Calculated properties

1. Ge2TeSe in #160, gap: G0W0, wavelength: 1064, thickness: 500: derived from G₀W₀@r2SCAN computed G₀W₀ quasiparticle band gap 0.60 eV
2. 2H-SiC: G₀W₀@r2SCAN computed G₀W₀ quasiparticle band gap 3.51 eV [measured: band gap = 3.2 eV (2H)]
3. SnTeO5 in #14: G₀W₀@r2SCAN computed G₀W₀ quasiparticle band gap 2.76 eV
4. PbBiSbO6 in #149: G₀W₀@r2SCAN computed G₀W₀ quasiparticle band gap 2.84 eV